Computed values

Task: estimate the MACE-MPA-0 (machine-learned potential) result for Ag₄S₃ (I4₁/amd, No. 141) (remark: without LO-TO splitting).
Answer: ω_max(Γ) 333 cm⁻¹

Q: What does r²SCAN give for the tetragonal KHF₂(101) surface (top layer a half layer of K, then F, from the bulk band edges)?
A: The surface ionisation energy is 7.6 eV.

Task: estimate the HSE06 with spin–orbit coupling result for mobile electrons in Sr₄V₂O₉ (P-3c1, No. 165) (remark: The electrons are so heavy that they may hop rather than move in bands, which the calculation assumes).
Answer: 900 K Seebeck coefficient when doped to 1e+18 carriers per cubic centimeter -857 uV/K, 900 K Seebeck coefficient when doped to 1e+19 carriers per cubic centimeter -658 uV/K, 900 K Seebeck coefficient when doped to 1e+20 carriers per cubic centimeter -460 uV/K and 900 K Seebeck coefficient when doped to 1e+21 carriers per cubic centimeter -262 uV/K

Q: What does r2SCAN with spin–orbit coupling give for hole carriers in ordered Sn₀.₂₅Ge₀.₂₅Si₀.₅ (I-42d, No. 122) (remark: The undoped crystal's own electrons and holes change the coefficient by 10 μV/K or more up to 10¹⁹ per cm³ at 900 K, and the second set's often at heavier doping and lower temperature too. Those values hang on the gap, and on giving electrons and holes the same relaxation time. r2SCAN usually makes a gap too narrow. HSE06 gives these bands a gap of 0.97 eV)?
A: The 900 K Seebeck coefficient when doped to 1e+18 carriers per cubic centimeter is 181 uV/K, the 900 K Seebeck coefficient when doped to 1e+19 carriers per cubic centimeter is 390 uV/K, the 900 K Seebeck coefficient when doped to 1e+20 carriers per cubic centimeter is 222 uV/K and the 900 K Seebeck coefficient when doped to 1e+21 carriers per cubic centimeter is 87 uV/K.

Q: What does r²SCAN give for Sc₃Al (P6₃/mmc, No. 194)?
A: The mean atomic volume is 22 Å3/atom.

Q: What does r2SCAN with HSE06's shift give for amorphous Si66Al34 oxynitride with 64% N (remark: a learned potential made the glass)?
A: The calculated Tauc gap is 5.031 eV and the n(633 nm) is 1.887.

Q: What does r²SCAN give for Na2PbP2O7 (P-1)?
A: The ΔHf is -2.3 eV per atom.

Q: What does r²SCAN give for Hf2ZrCo (P4/mmm)?
A: The ρλ along the worst axis is 13.5 ×10⁻¹⁶ Ω m² and the degree of transport spin polarisation is -14 %.